MoSb (P63/mmc) / GGA-PBE / conventional cell volume: 86.38 Å³ / number of atoms in the cell: 4
HfTiGe2Si2 (F222) / GGA-PBE / conventional cell volume: 388.0 Å³ / number of formula units Z: 4 / volume per atom: 16.17 Å³
Pd3Cs2Se4 (No. 69) / r²SCAN / conventional cell volume: 1065 Å³ / number of atoms in the cell: 36
BiLiO2 (No. 57) / r²SCAN / conventional cell volume: 253.3 Å³ / number of atoms in the cell: 16